## Na3CoO2 (P42/mnm, tetragonal)
r²SCAN results
formation energy relative to the convex hull: 2 meV atom⁻¹
cohesion energy: 3.53 eV per atom
density ρ: 2.65 g/cm³

## CsRh2F7 (C2/c, monoclinic)
r²SCAN results
formation energy relative to the convex hull: 12 meV atom⁻¹
cohesion energy: 3.85 eV per atom
density ρ: 5.31 g/cm³

## CsLi2OsBr8 (P-1, triclinic)
r2SCAN+rVV10 results
formation energy relative to the convex hull: 49 meV atom⁻¹
cohesion energy: 3.05 eV per atom
density ρ: 4.60 g/cm³
formation energy E_f calculated with spin–orbit coupling (SOC): -1.010 eV per atom

## Na2Sc2PaS6 (C2/m, monoclinic)
r²SCAN results
formation energy relative to the convex hull: 29 meV atom⁻¹
cohesion energy: 5.08 eV per atom
density ρ: 3.62 g/cm³
formation energy E_f calculated with spin–orbit coupling (SOC): -1.962 eV per atom